DFT results

| crystal | symmetry | case | functional | result |
|---|---|---|---|---|
| Cu2B2S3Se | Pc | uniaxially strained by -1.5% along [100] | r²SCAN | optical transition energy (median) 5.693 eV; strain-induced change in total energy 1.804 meV/atom; uniaxial stress (tension positive) -2.560 GPa |
| ZrTeF2 | Pmmn | - | HSE06+BSE | optical transition energy (median) 3.394 eV |
| MoSi2 | P6_422 | in the unit cell of TaSi2 | PBEsol | optical transition energy (median) 2.358 eV |
| Cs2AlGaC4O12 | P-1 | uniaxially strained by -1% along [100] | r²SCAN | optical transition energy (median) 13.19 eV; strain-induced change in total energy 0.625 meV/atom; uniaxial stress (tension positive) -1.301 GPa |
| pyrochlore Lu2Ge2O7 | Fd-3m | - | PBEsol | optical transition energy (median) 9.274 eV |
| ZnLuAlSe4 | I-4 | external pressure of 2 GPa | PBEsol | optical transition energy (median) 4.612 eV |
| LaLu2TaO7 | Cmcm | +1.5% isotropic strain within the (001) plane | r²SCAN | optical transition energy (median) 9.030 eV; strain-induced change in total energy 5.335 meV/atom; avg. in-plane stress (+ = tension) 4.697 GPa |
| TlAlPo2 | I4/mcm | +3% isotropic strain within the (001) plane | HSE06+BSE | optical transition energy (median) 2.976 eV |
| MgGa2Te4 | Aem2 | - | PBEsol | optical transition energy (median) 3.770 eV; energy per atom referenced to the I-42m atomic arrangement -8.905 meV/atom |
| AgAlGeS4 | C2 | - | PBE0 | optical transition energy (median) 8.023 eV |
| Mg3ZnS4 | P-43m | - | vdW-DF2 | optical transition energy (median) 6.438 eV |
| InGa4Sb5 | Imm2 | - | GW (G0W0@r2SCAN) | optical transition energy (median) 3.803 eV |
| NaLiHfTeO6 | R3 | - | r²SCAN | optical transition energy (median) 10.00 eV |
| CaMg2Sb2 | I4/mmm | - | r²SCAN | optical transition energy (median) 3.150 eV |
| Cd2BiSbO6 | R-3 | - | r²SCAN | optical transition energy (median) 6.843 eV |